DFT results

[r2SCAN+rVV10] CdPtBr5 in C2/c: electric field gradient Vzz at Cd = 10.2 ×10²¹ V/m², EFG asymmetry parameter η at the Cd site = 0.29